First-principles data

- AlB₂ (space group P6/mmm): vdW-DF3-opt1 cell volume 25.49 Å³, number of atoms in the cell 3, volume per atom 8.497 Å³
- Hf₄ScN₆ (space group C2/m): r²SCAN conventional cell volume (22 atoms) 272.6 Å³
- As4Se5 (space group P21/m): r²SCAN+D3(BJ) conventional cell volume 501.8 Å³, number of atoms in the cell 18, volume per atom 27.88 Å³
- Sm2RhZn (space group Fm-3m): GGA-PBE volume of the conventional unit cell (16 atoms) 362.9 Å³, volume per atom 22.68 Å³